First-principles data

PBEsol gives Na4Ba2SrCaBi4 (space group C2/m, No. 12) an isotropic shear modulus μ (Hill approximation) of 18.41 GPa, a Young's modulus (Voigt–Reuss–Hill average) of 44.95 GPa, a Hill-averaged Poisson ratio of 0.221, a polycrystalline longitudinal sound velocity of 3.033 km/s, an aggregate shear-wave velocity VS of 1.815 km/s and an elastic-constant Debye temperature TD of 186.5 K. PET-OMat-S (machine-learned potential) gives Ni3As2Te2 (space group C2/m, No. 12) an isotropic shear modulus μ (Hill approximation) of 38.91 GPa, a Young's modulus (Voigt–Reuss–Hill average) of 102.5 GPa, a Hill-averaged Poisson ratio of 0.317, a polycrystalline longitudinal sound velocity of 4.345 km/s, an aggregate shear-wave velocity VS of 2.250 km/s and an elastic-constant Debye temperature TD of 286.5 K.